First-principles data

Task: estimate the PBEsol result for Pb6S3SeTe2 in C2/m.
Answer: unit-cell volume 685.4 Å³ and number of atoms in the cell 24

Task: estimate the r²SCAN+D4 result for HfNbI6 in P-62m.
Answer: cell volume V 615.5 Å³ and number of formula units Z 2

Q: What does r²SCAN+rVV10 give for Mg2MnN2 in Immm?
A: The cell volume V is 112.7 Å³, the number of atoms in the cell is 10 and the volume per atom is 11.27 Å³.

Task: estimate the r²SCAN+D3(BJ) result for GeAs in C2/m.
Answer: unit-cell volume 191.7 Å³ and number of formula units Z 4